Calculated properties

Sc$_3$Sb$_2$S (No. 71) (keeping the Sc$_3$As$_2$S lattice) was studied in optB88-vdW, where its density of states within about 0.2 eV of the Fermi level equals 0.347 states/eV per atom.
BaAg$_2$AlTe$_4$ (No. 121) was studied in vdW-DF-cx, where its density of states within about 0.2 eV of the Fermi level equals 0.404 states/eV per atom.
Within vdW-DF2, CoAu$_7$ (No. 139) (remark: not the ground state) is found to have a density of states within about 0.2 eV of the Fermi level of 0.567 states/eV per atom, a spin polarisation near the Fermi level of -49.39 % and a largest spin moment on one atom of 1.619 μB.
Within PBEsol, V$_3$Cr$_2$ (No. 139) is found to have a density of states within about 0.2 eV of the Fermi level of 1.149 states/eV per atom.
NiAlGe (No. 216) ([110] axis strained uniaxially by +0.8%) was studied in MS-PBEl, where its density of states within about 0.2 eV of the Fermi level equals 0.334 states/eV per atom, its mean Fermi velocity equals 9.123 10⁵ m/s, its energy relative to the unstrained cell equals 0.352 meV/atom and its uniaxial stress, positive in tension equals 0.944 GPa.
Within r²SCAN+D3(BJ), NbW$_2$Ge$_2$Si$_4$ (No. 42) ([010] axis strained uniaxially by -2.25%) is found to have a density of states within about 0.2 eV of the Fermi level of 0.269 states/eV per atom.
TiCu$_2$Al (No. 194) (under biaxial strain of +1.5% in the (0001) plane) was studied in revTPSS, where its density of states within about 0.2 eV of the Fermi level equals 0.423 states/eV per atom.
Within vdW-DF2, Cu$_3$AuSn$_6$ (No. 166) ([0001] axis strained uniaxially by -2%) is found to have a density of states within about 0.2 eV of the Fermi level of 0.418 states/eV per atom.
Within r2SCAN, AgInGe$_2$O$_6$ (No. 146) is found to have a density of states within about 0.2 eV of the Fermi level of 0.181 states/eV per atom.
Within rSCAN, NbS$_2$ (niobium disulphide) (No. 136) is found to have a density of states within about 0.2 eV of the Fermi level of 0.495 states/eV per atom.
Within PBEsol, Ti$_2$SiO (No. 160) is found to have a density of states within about 0.2 eV of the Fermi level of 0.690 states/eV per atom and a mean Fermi velocity of 2.439 10⁵ m/s.
Within PBEsol, SrSbAs (P3m1) (on the lattice of BaSbAs) is found to have a density of states within about 0.2 eV of the Fermi level of 0.251 states/eV per atom, a Drude plasma energy (mean over directions) of 2.833 eV, a Drude plasma energy (in the basal plane) of 3.340 eV, a Drude plasma energy (along c) of 1.329 eV, a resistivity times mean free path, ρλ (mean over directions) of 45.25 10⁻¹⁶ Ω m² and a resistivity times mean free path, ρλ (in the basal plane) of 35.05 10⁻¹⁶ Ω m².
Within MVS, the (001) facet of rock-salt zirconium mononitride (9.1 Å thick) is found to have a density of states within about 0.2 eV of the Fermi level of 0.398 states/eV per atom.
InB$_4$P$_4$Sb (No. 160) was studied in PBEsol, where its density of states within about 0.2 eV of the Fermi level equals 0.159 states/eV per atom.
Cu$_3$Zn$_2$Al (No. 65) was studied in r2SCAN, where its density of states within about 0.2 eV of the Fermi level equals 0.192 states/eV per atom.
Within PBEsol, In$_3$AlN$_3$As (No. 6) is found to have a density of states within about 0.2 eV of the Fermi level of 0.169 states/eV per atom.